Calculated properties

Compound & Symmetry & Theory & Result \\
\hline
RhHfSi & P-62m & LAK & unit cell volume (9 atoms) 144.0 Å³ \\
K2VCS & P-6m2 & DFT-LDA & volume of the unit cell 105.3 Å³; number of formula units Z 1 \\
PuS2Br2 & C2/m & r2SCAN+rVV10 & cell volume 587.0 Å³; number of atoms in the cell 20; volume per atom 29.35 Å³ \\
SnZrSr2Si2O10 & P-1 & r²SCAN & unit cell volume (Z = 1) 211.7 Å³ \\
CdHg2Te3 & P-3m1 & HISS & conventional cell volume 167.0 Å³; number of atoms in the cell 6 \\
NaRbS3 & Cmc21 & r2SCAN+rVV10 & unit-cell volume (20 atoms) 539.0 Å³ \\
GaNb2AlSb2 & P-4m2 & GGA-PBEsol & cell volume 113.8 Å³; number of atoms in the cell 6; volume per atom 18.97 Å³ \\
Zn2LaP2 & I4/mmm & MS-B86bl & cell volume V 187.0 Å³; number of formula units Z 2 \\